Computed values

According to DFT-r2SCAN, Ni6Sc2C (P4/mmm) has a conventional cell volume (9 atoms) of 105.9 Å³.
According to DFT-PBEsol, InGaN2 (Cm) has a conventional cell volume of 213.2 Å³ and a number of formula units Z of 4.
At the DFT-PBE level, zircon-type LuPO4 (I41/amd) shows a conventional cell volume of 286.1 Å³ and a number of atoms in the cell of 24.
At the DFT-r2SCAN level, ZrSe (P63/mmc) shows a conventional cell volume (4 atoms) of 79.94 Å³ and a volume per atom of 19.99 Å³.
According to DFT-r2SCAN, LaFeOsSi2 (I-4m2) has a conventional cell volume of 173.9 Å³ and a number of formula units Z of 2.
At the OFR2 level, NaCl-type MnN shows a conventional cell volume of 70.56 Å³ and a number of atoms in the cell of 8.
At the PET-MAD-S 1.6 (machine-learned potential) level, Ge7C (P3m1) shows a conventional cell volume of 160.6 Å³, a number of formula units Z of 1 and a volume per atom of 20.08 Å³.
At the r²SCAN+U+rVV10 level, ReVCl6 (P31m) shows a conventional cell volume of 191.4 Å³, a number of atoms in the cell of 8 and a volume per atom of 23.92 Å³.
At the DFT-PBEsol level, TiCoSi (P4/nmm) shows a conventional cell volume (Z = 2) of 77.76 Å³.
According to DFT-PBE, Ga2TlLa3In3 (P-6) has a conventional cell volume of 246.7 Å³ and a number of formula units Z of 1.
At the DFT-r2SCAN level, Al2Pt5 (Ibam) shows a conventional cell volume (Z = 4) of 420.3 Å³.
At the DFT (LDA) level, Cd6S3Se2Te (Cm) shows a conventional cell volume of 636.6 Å³ and a number of atoms in the cell of 24.
According to r²SCAN+rVV10, C6H18Br4N2Po (Cc) has a conventional cell volume of 1530 Å³ and a number of atoms in the cell of 124.
According to DFT (LDA), Cs3AuGe4 (Pmmn) has a conventional cell volume of 532.7 Å³ and a number of atoms in the cell of 16.
According to WC, VW3Si2C6 (P3m1) has a conventional cell volume (Z = 1) of 140.1 Å³.
At the PET-OMat-S (machine-learned potential) level, TaMg4O5 (I4/m) shows a conventional cell volume of 206.1 Å³ and a number of atoms in the cell of 20.
At the GFN1-xTB (tight binding) level, ordered Al0.5Ga0.5P (P-4m2) shows a conventional cell volume (4 atoms) of 87.70 Å³ and a volume per atom of 21.92 Å³.
At the r²SCAN+rVV10 level, AuLaSrTe2S (Cmcm) shows a conventional cell volume (Z = 4) of 692.4 Å³.
According to PBE+U, ZrMnO3 (R3c) has a conventional cell volume (hexagonal axes) of 375.7 Å³ and a number of formula units Z of 6.
According to DFT-r2SCAN, Zn2GeO4 (I-42m) has a conventional cell volume (14 atoms) of 183.1 Å³.
At the DFT-r2SCAN level, Mo2Nb3TiC3 (P3m1) shows a conventional cell volume of 120.1 Å³, a number of atoms in the cell of 9 and a volume per atom of 13.34 Å³.
At the DFT-PBE level, InSc5N6 (C2/m) shows a conventional cell volume of 282.9 Å³ and a number of formula units Z of 2.
According to r²SCAN+rVV10, Cd4SnGe2SiAs8 (P-4) has a conventional cell volume of 405.6 Å³ and a number of atoms in the cell of 16.
At the DFT-r2SCAN level, PtCs2S2 (Immm) shows a conventional cell volume (10 atoms) of 292.1 Å³ and a volume per atom of 29.21 Å³.
At the DFT-PBEsol level, Pb2Sc4O (I4/mmm) shows a conventional cell volume (Z = 2) of 282.2 Å³.
At the BEEF-vdW level, ZnSnSb2 (I-42d) shows a conventional cell volume of 536.4 Å³ and a number of atoms in the cell of 16.
At the DFT-PBE level, SbIn2P3 (P-6m2) shows a conventional cell volume of 132.2 Å³ and a number of formula units Z of 1.
According to TM, Pt2MgSrSi2 (P-3m1) has a conventional cell volume (6 atoms) of 113.0 Å³ and a volume per atom of 18.83 Å³.
According to DFT-PBE, Os2BaSi2 (I4/mmm) has a conventional cell volume (10 atoms) of 205.1 Å³ and a volume per atom of 20.51 Å³.
At the optB88-vdW level, LaPd2Pb (P4/mmm) shows a conventional cell volume of 92.92 Å³ and a number of atoms in the cell of 4.
At the vdW-DF3-opt2 level, Al2CuRh (Fm-3m) shows a conventional cell volume of 212.2 Å³ and a number of formula units Z of 4.
At the DFT (LDA) level, B19 TiPd (Pmma) shows a conventional cell volume of 58.65 Å³, a number of atoms in the cell of 4 and a volume per atom of 14.66 Å³.